{"formula": "La2MgIr3As4", "sg": "P-4m2, tetragonal", "xc": "DFT (r2SCAN)", "absorption cross section per particle volume (C_abs/V) for a small sphere immersed in water, 400 to 700 nm [μm²/μm³]": 15, "absorption cross section per particle volume (C_abs/V) for a small sphere immersed in water, 700 to 1350 nm [μm²/μm³]": 8.6}
{"formula": "Y2CrPt3Ge4", "sg": "P-4m2, tetragonal", "xc": "DFT (r2SCAN)", "plasma frequency [eV]": 3.48, "rms electron group velocity at E_F [×10⁵ m/s]": 5.16, "figure of merit ρ_0λ [×10⁻¹⁶ Ω m²]": 22.6, "minimum plasma energy ħω_p [eV]": 1.59, "largest principal value of ω_p [eV]": 4.11, "electrical resistivity times electron mean free path (ρ·λ) for transport along the best axis [×10⁻¹⁶ Ω m²]": 16.4}